Calculated properties

PBEsol+DMFT predicts that trigonal PdAuIn2 in P-3m1 (biaxially strained by +1.5% in the (0001) plane) has a Sommerfeld constant of 4.016 mJ/(mol K²).